orthorhombic RbKCl2F2 (Cmcm, No. 63) was studied in r²SCAN+D4 (remark: doubtful), where its hole mass (harmonic mean over directions) equals 3.223 m_e. Within r²SCAN, triclinic Li2HAsS4 (P1, No. 1) is found to have a hole mass (harmonic mean over directions) of 1.532 m_e. rhombohedral BeHg4S4Se (R3m, No. 160) was studied in mBEEF, where its hole mass (harmonic mean over directions) equals 0.142 m_e. Within TPSS, PbHgSe2 (R3m) is found to have a hole mass (harmonic mean over directions) of 1.097 m_e. monoclinic InRb2CsBr3Cl (Pm, No. 6) was studied in r²SCAN (remark: doubtful), where its hole mass (harmonic mean over directions) equals 2.453 m_e. Within AM05, orthorhombic HgZnCdMgS4 (Pmm2, No. 25) is found to have a hole mass (harmonic mean over directions) of 0.393 m_e. Within MGGAC, rhombohedral SnCdK2I6 (R3, No. 146) ((0001)-plane biaxial strain: +1%) is found to have a hole mass (harmonic mean over directions) of 0.843 m_e. Within GGA-PBEsol, CsSrCaO6Br (R3) (on the lattice of CsSrCaO6I) (remark: doubtful) is found to have a hole mass (harmonic mean over directions) of 4.269 m_e. tetragonal Mg2Rb2PAs (P4mm, No. 99) was studied in r²SCAN, where its hole mass (harmonic mean over directions) equals 0.705 m_e. YOBr (P4/nmm) was studied in DFT-LDA, where its hole mass (harmonic mean over directions) equals 0.937 m_e. monoclinic Sn2Ir2SeS (Pc, No. 7) ((010)-plane biaxial strain: +2.4%) was studied in r²SCAN (remark: doubtful), where its hole mass (harmonic mean over directions) equals 0.297 m_e. cubic SrTiO3 (Pm-3m) (+1.5% shear strain between [001] and [110]) was studied in OFR2, where its hole mass (harmonic mean over directions) equals 1.140 m_e, its median energy of the optical transitions equals 5.662 eV, its energy relative to the unstrained cell equals 0.975 meV/atom and its shear stress equals 1.746 GPa. Fr2LiScBr2Cl4 (I4/mmm) was studied in r²SCAN+SOC, where its hole mass (harmonic mean over directions) equals 1.380 m_e. Within GGA-PBEsol, KLaTi2O6 (Imm2) (remark: doubtful) is found to have a hole mass (harmonic mean over directions) of 1.882 m_e. Cd2Be3S2Te3 (R3m) was studied in r²SCAN, where its hole mass (harmonic mean over directions) equals 0.403 m_e. Within r²SCAN, orthorhombic silver sesquioxide (Ag2O3) (Fdd2, No. 43) ((100)-plane biaxial strain: +1%) (remark: doubtful) is found to have a hole mass (harmonic mean over directions) of 3.040 m_e. monoclinic Sr2BaTeS2 (Cc, No. 9) was studied in GAM, where its hole mass (harmonic mean over directions) equals 0.592 m_e and its energy of mixing from BaSr2S3 and BaSr2Te3 in the C2/c structure equals 52.86 meV/atom. Within r²SCAN+D4, tetragonal Cu2LuLaO2Se2 (P4mm, No. 99) is found to have a hole mass (harmonic mean over directions) of 0.618 m_e. Within HSE, dolomite CaMgC2O6 (R-3) (+1.6% uniaxial strain along [11-20], other dimensions held) (remark: doubtful) is found to have a hole mass (harmonic mean over directions) of 4.011 m_e. Within r²SCAN, As3N5 (C2/c) (at 5 GPa) is found to have a hole mass (harmonic mean over directions) of 0.978 m_e. B3 beryllium selenide ((111)-plane biaxial strain: -2%) was studied in r²SCAN, where its hole mass (harmonic mean over directions) equals 0.366 m_e, its energy relative to the unstrained cell equals 8.916 meV/atom and its mean in-plane stress, positive in tension equals -4.213 GPa. orthorhombic nickel tantalate (NiTa2O6) (Cmmm, No. 65) was studied in r²SCAN (remark: not the ground state; doubtful), where its hole mass (harmonic mean over directions) equals 2.782 m_e. Within DFT-LDA, monoclinic Ag3P11 (Cm, No. 8) is found to have a hole mass (harmonic mean over directions) of 0.354 m_e. Within r²SCAN, orthorhombic PbGe2Si5 (Fmm2, No. 42) is found to have a hole mass (harmonic mean over directions) of 0.145 m_e and a median energy of the optical transitions of 3.569 eV. monoclinic Y4Se3STe2 (C2, No. 5) was studied in GLLB-SC, where its hole mass (harmonic mean over directions) equals 0.410 m_e. Within PBEsol+D3(BJ)-ATM, trigonal K3H2Br (P-3m1, No. 164) (remark: doubtful) is found to have a hole mass (harmonic mean over directions) of 2.500 m_e. Within EV93, BaSrAl2F10 (C2) (remark: doubtful) is found to have a hole mass (harmonic mean over directions) of 7.568 m_e. CaAg2SiS4 (I222) was studied in HISS, where its hole mass (harmonic mean over directions) equals 0.385 m_e, its shear modulus (Hill average) equals 13.10 GPa, its Young's modulus (Hill average) equals 36.03 GPa, its highest zone-centre vibration of the computed cell equals 535.1 cm⁻¹, its Poisson's ratio (Hill average) equals 0.375 and its longitudinal speed of sound in a polycrystal equals 4.040 km/s. Within DFT-LDA, monoclinic Al2Ag2S3O (Pc, No. 7) is found to have a hole mass (harmonic mean over directions) of 1.284 m_e and an energy of mixing from AgAlO2 and AgAlS2 in the Pna21 structure of 18.71 meV/atom. tetragonal CdBeGe2P4 (I-4, No. 82) was studied in r²SCAN, where its hole mass (harmonic mean over directions) equals 0.247 m_e. hexagonal CaSrNBr (P63mc, No. 186) was studied in r²SCAN+D4 (remark: doubtful), where its hole mass (harmonic mean over directions) equals 3.143 m_e. Within GGA-PBEsol, rhombohedral SnGe4S3Te2 (R3m, No. 160) (remark: doubtful: the gap is so narrow that the bands may be inverted) is found to have a hole mass (harmonic mean over directions) of 0.197 m_e.